DFT results

HSE06 gives Cs2SrThSe4 (P2/m) a calculated direct band gap of 2.66 eV, a bandgap calculated with spin–orbit coupling (SOC) of 2.57 eV and a calculated SOC-corrected minimum direct gap of 2.57 eV.

HSE06 with spin–orbit coupling predicts that In0.5625Al0.4375As0.3125Sb0.6875/In0.25Al0.75As0.125Sb0.875, pseudomorphic on GaSb(001) has a valence band offset (In0.5625Al0.4375As0.3125Sb0.6875 relative to In0.25Al0.75As0.125Sb0.875) of 0.080 eV, a calculated bandgap of In0.5625Al0.4375As0.3125Sb0.6875 of 0.783 eV and a calculated bandgap of In0.25Al0.75As0.125Sb0.875 of 1.375 eV.

r²SCAN+rVV10 predicts that Bi2O2(TeO3) (Aem2) has a Pugh's ductility index (B/G) of 1.77, a longitudinal speed of sound of 3.46 km/s, a S-wave velocity V_S of 1.96 km/s, an average sound speed v_avg of 2.18 km/s, a Debye temperature of 256 K and a lower limit of lattice thermal conductivity of 0.64 W m-1 K-1.

r²SCAN predicts that Y3Mg2Pd2 (Cmmm) has a mean Y Bader volume of 20.6 Å³, a mean Mg Bader volume of 26.0 Å³ and a mean Pd Bader volume of 28.7 Å³.